Calculated properties

Calculations on MnCsTe<sub>2</sub> [No. 12] with DFT-r2SCAN yield a mean spins with what they induce (Mn) of 3.86 μB.
Calculations on CrLuO<sub>3</sub> [No. 62] with r²SCAN+U yield a mean spins with what they induce (Cr) of 3 μB.
Calculations on Au<sub>6</sub>TiSc<sub>5</sub> [No. 71] with DFT-r2SCAN yield a mean spins with what they induce (Ti) of 2.28 μB.
With DFT-r2SCAN, we obtain for FeBa<sub>2</sub>O<sub>3</sub>Br [No. 129] a mean spins with what they induce (Fe) of 4.76 μB.
With DFT-r2SCAN, we obtain for NiSbF [Pmmn] a mean spins with what they induce (Ni) of 0.23 μB.
Calculations on TbNi(SO4)(OH)3 [P212121] with r²SCAN+U yield a mean spins with what they induce (Ni) of 2 μB.
Calculations on FeTi<sub>5</sub>Sb<sub>2</sub> [No. 140] with DFT-r2SCAN yield a mean spins with what they induce (Fe) of 2.43 μB.
With r²SCAN+U+rVV10, we obtain for Cu<sub>2</sub>AgCl<sub>6</sub> [No. 2] a mean spins with what they induce (Ag) of 1 μB and a mean spins with what they induce (Cu) of 1 μB.
Calculations on CrGaSe<sub>3</sub> [No. 62] with DFT-r2SCAN yield a mean spins with what they induce (Cr) of 3 μB.
Calculations on MnK<sub>4</sub>O<sub>4</sub> [No. 2] with r²SCAN+U yield a mean spins with what they induce (Mn) of 3 μB.
Calculations on TaMgSrBaO<sub>6</sub> [No. 216] with DFT-r2SCAN yield a mean spins with what they induce (O) of 0.17 μB.
With DFT-r2SCAN, we obtain for CrCo2 [Cmcm] a mean spins with what they induce (Cr) of 2.66 μB.